First-principles data

Task: estimate the DFT-r2SCAN result for tin triphosphide (SnP3) [R-3m].
Answer: states at Fermi level with spin-orbit coupling 0.21 per eV per atom

Task: estimate the DFT-HSE06 result for CaCeCl6In [P-31c].
Answer: sizes of the largest moments within atomic spheres (Ce) 0.98 μB

Task: estimate the r2SCAN+U result for O8P2ScV [C2/m] (for T = 600 K).
Answer: median free path (heat carriers) 16 nm, median speed (heat carriers) 3.9 km/s and median lifetime (heat carriers) 3.5 ps

Task: estimate the r2SCAN and r2SCAN+rVV10 result for W7MoSe16 [P-6m2].
Answer: largest Pockels coefficient 0.03 pm/V, largest n3r 1.90 pm/V and largest n3r over the permittivity along the field 0.13 pm/V